First-principles data

Formula; Space group; Theory; Remark; Result
vanadium(III) nitride; P63/mmc, no. 194; r2SCAN meta-GGA; -; "conventional cell volume 40.64 Å³; number of formula units Z 2; volume per atom 10.16 Å³"
Hf2Nb3AlN6; Amm2; r2SCAN meta-GGA; -; "unit cell volume 257.3 Å³; number of atoms in the cell 24"
BaMgSe2; R-3m, no. 166; r²SCANh; -; unit cell volume (hexagonal axes, Z = 3) 333.0 Å³
C5Si11; Pm, no. 6; r2SCAN meta-GGA; -; "volume of the unit cell 228.1 Å³; number of formula units Z 1; volume per atom 14.26 Å³"
CdHg2O3; Cmc21, no. 36; rMS-RPBEl; -; "unit cell volume 432.5 Å³; number of formula units Z 4"
Li4Mn5O9; P1, no. 1; r2SCAN meta-GGA; -; "unit cell volume 164.7 Å³; number of atoms in the cell 18"
Ag8Hg4MoSe8Sn3Te8; C2, no. 5; r²SCAN+rVV10; -; "unit cell volume 1908 Å³; number of formula units Z 2"
AuCu2Ni8; C2/m, no. 12; DFT (PBEsol); -; "conventional cell volume 245.7 Å³; number of formula units Z 2"
Zr3MoW2Si3; Amm2; HSEsol; -; unit cell volume (18 atoms) 293.9 Å³
Pt3PdSiGe3; Pm; r2SCAN meta-GGA; -; "unit cell volume (Z = 1) 128.3 Å³; volume per atom 16.04 Å³"
Al3AsP2; Imm2, no. 44; r2SCAN meta-GGA; -; "conventional cell volume (Z = 2) 254.9 Å³; volume per atom 21.24 Å³"
Mo2O8Rb3; C2/c, no. 15; r²SCAN+U; -; "unit cell volume 1020 Å³; number of atoms in the cell 52"
Gd2MoO8Ti; I-4, no. 82; r2SCAN meta-GGA; -; "unit cell volume 300.7 Å³; number of formula units Z 2; volume per atom 12.53 Å³"
LiLaO2; P4/nmm; HSE06 hybrid DFT; -; "cell volume V 115.5 Å³; number of atoms in the cell 8; volume per atom 14.44 Å³"
Mg2SSe; Cm, no. 8; DFT (PBEsol); -; "unit-cell volume 388.1 Å³; number of formula units Z 4"
C2NiU; P4/nmm, no. 129; r2SCAN meta-GGA; -; conventional cell volume (8 atoms) 89.92 Å³
SnGeSe4; Cmmm; MACE-MPA-0 (machine-learned potential); -; "volume of the conventional unit cell (12 atoms) 316.0 Å³; volume per atom 26.33 Å³"
Fe2Mn; Cmcm, no. 63; MEAM (force field); -; conventional cell volume (Z = 4) 143.9 Å³
TlSr2NdCu2O7; Pmm2; r2SCAN meta-GGA; -; "unit cell volume 178.4 Å³; number of atoms in the cell 13; volume per atom 13.72 Å³"
Ga4SSe3; Cm, no. 8; DFT-LDA; -; "unit cell volume 366.6 Å³; number of formula units Z 2"
Ga3MgZn; P21/m, no. 11; r2SCAN meta-GGA; -; "conventional cell volume 178.2 Å³; number of atoms in the cell 10"
ordered Ba2.5Ca0.5GaO; I4/mmm, no. 139; HSE06 hybrid DFT; -; "volume of the conventional unit cell 612.4 Å³; number of atoms in the cell 20; volume per atom 30.62 Å³"
CdPbSe3Sn; C2, no. 5; DFT (PBEsol); doubtful: it relaxed to a cell whose proportions differ from the given one's by over 8%; unit cell volume (12 atoms) 307.8 Å³
GeTaW; P-62m, no. 189; DFT (PBEsol); -; "cell volume 142.0 Å³; number of atoms in the cell 9"
Al5As3GaSb3; P3m1, no. 156; r²SCAN+SOC; -; "cell volume 313.0 Å³; number of atoms in the cell 12; volume per atom 26.08 Å³"
C3Si6Sn; Cm, no. 8; PET-OMAD-S (machine-learned potential); -; "conventional cell volume 299.6 Å³; number of formula units Z 2; volume per atom 14.98 Å³"
O6Sr2TaTi; P4/mmm, no. 123; SevenNet-0 (machine-learned potential); -; "unit cell volume 129.4 Å³; number of formula units Z 1"
ordered GaAs0.8P0.2; Imm2, no. 44; HSE06 hybrid DFT; -; "volume of the unit cell (20 atoms) 448.1 Å³; volume per atom 22.40 Å³"
Cs3Ni2O6Rb; Pm, no. 6; r²SCAN+U; -; "cell volume 259.3 Å³; number of formula units Z 1"
cooperite (platinous sulfide); -; r2SCAN meta-GGA; -; "unit cell volume 74.67 Å³; number of atoms in the cell 4; volume per atom 18.67 Å³"
layered LiO2Ti; R-3m, no. 166; r2SCAN meta-GGA; -; "unit cell volume (hexagonal axes, 12 atoms) 109.6 Å³; volume per atom 9.130 Å³"
Ca2IrNb4Pt3; Amm2, no. 38; PET-OMAD-S (machine-learned potential); doubtful: it relaxed to a cell whose proportions differ from the given one's by over 8%; "volume of the unit cell (20 atoms) 414.2 Å³; volume per atom 20.71 Å³"